Simulation summary

When triclinic CaTi₄O₈ (P1̄) is calculated with r2SCAN+DMFT at 600 K with no U on the anions, the DMFT absorption onset (α = 5 μm⁻¹) in the insulating state is 1.7 eV, the DMFT-calculated solar absorptivity of the insulator at a film thickness of 200 nm is 41 %, the α(633 nm) from DMFT is 5.2 per μm and the 633 nm optical reflectivity within DMFT is 11 %.